{"formula": "Mn-Fe-Ni compound MnFeNi₂", "sg": "I4̄m2, no. 119", "xc": "MEAM (force field)", "remark": "not the ground state", "volume of the conventional unit cell (8 atoms) [Å³]": 92.75}
{"formula": "Mn-Fe-Co-Ni compound Mn₃Fe₃Co₂Ni₂", "sg": "P4mm, no. 99", "xc": "PBEsol", "remark": "doubtful", "unit cell volume (10 atoms) [Å³]": 103.9, "volume per atom [Å³]": 10.39}
{"formula": "In₂Al₂P₃Sb", "sg": "R3m, no. 160", "xc": "HSE06", "unit cell volume (hexagonal axes) [Å³]": 603.3, "number of formula units Z": 3, "volume per atom [Å³]": 25.14}
{"formula": "Hf-Mn-Ru compound Hf₂MnRu₃", "sg": "R3̄m, no. 166", "xc": "PET-OMat-S (machine-learned potential)", "unit cell volume (hexagonal axes, Z = 3) [Å³]": 287.8, "volume per atom [Å³]": 15.99}
{"formula": "Nb₄CP₂N", "sg": "P3̄m1, no. 164", "xc": "PBEsol", "unit cell volume [Å³]": 105.8, "number of formula units Z": 1, "volume per atom [Å³]": 13.22}
{"formula": "cobalt nickel tin silicide (Co₆NiSn₂Si₂)", "sg": "P3m1, no. 156", "xc": "PBEsol", "cell volume [Å³]": 135.9, "number of formula units Z": 1}
{"formula": "francium palladium chloride (Fr₂PdCl₄)", "sg": "I4/mmm, no. 139", "xc": "HSEsol", "cell volume V (14 atoms) [Å³]": 540.0, "volume per atom [Å³]": 38.57}
{"formula": "NaVSe₂O₈", "sg": "C2/m, no. 12", "xc": "PBE+U", "unit cell volume [Å³]": 346.8, "number of formula units Z": 2}
{"formula": "ordered Mg₀.₂₅Cd₀.₇₅O", "sg": "I4/mmm, no. 139", "xc": "LDA", "unit cell volume (16 atoms) [Å³]": 190.0}
{"formula": "Cu₂ZnGeS₄", "sg": "P4̄2m, no. 111", "xc": "r²SCAN", "cell volume V [Å³]": 148.1, "number of atoms in the cell": 8}
{"formula": "Lu-Zr-In compound LuZr₃In₂", "sg": "P3̄m1, no. 164", "xc": "HSE06", "unit cell volume [Å³]": 139.5, "number of atoms in the cell": 6}
{"formula": "nickel tin antimonide (Ni₃Sn₂Sb₂)", "sg": "C2/m, no. 12", "xc": "PBEsol", "unit-cell volume (14 atoms) [Å³]": 248.8}